DFT results

optB86b-vdW run on Hf3C2N (space group I4/mmm) finished: unit cell volume = 145.5 Å³, number of atoms in the cell = 12
HSE06+D3 run on Cd3ZnS4 (space group I-42m, no. 121) finished: unit cell volume (16 atoms) = 368.8 Å³
EAM (force field) run on Ti2Ta (space group P6/mmm, no. 191) finished: unit cell volume (Z = 1) = 54.28 Å³, volume per atom = 18.09 Å³
r2SCAN+rVV10 run on Rb3CuSnO5 (space group P21/m) finished: volume of the unit cell (20 atoms) = 376.8 Å³
PET-OMat-S (machine-learned potential) run on Al4PAsSb2 (space group Amm2, no. 38) finished: unit cell volume = 415.5 Å³, number of atoms in the cell = 16, volume per atom = 25.97 Å³
SevenNet-0+D3(BJ) (machine-learned potential) run on As2OS2 (space group C2/m, no. 12) finished: cell volume V = 381.3 Å³, number of formula units Z = 4, volume per atom = 19.07 Å³
r2SCAN run on Nb5CuB3 (space group Pmmn, no. 59) finished: unit-cell volume (72 atoms) = 933.8 Å³, volume per atom = 12.97 Å³
PBE run on Cu3Al3N2F6 (space group P-4m2) finished: cell volume = 152.0 Å³, number of atoms in the cell = 14
PBEsol run on Nb4VB6 (space group Cmmm, no. 65) finished: unit cell volume (22 atoms) = 226.1 Å³
rev-vdW-DF2 run on ScNaH2F2 (space group R3m, no. 160) finished: conventional cell volume (hexagonal axes) = 212.3 Å³, number of atoms in the cell = 18
PBEsol run on InAl4Sb5 (space group R3m, no. 160) finished: cell volume (hexagonal axes, 30 atoms) = 910.3 Å³
PBE+D3(BJ) run on W3MoSe4Te4 (space group Pm, no. 6) finished: unit-cell volume (12 atoms) = 264.9 Å³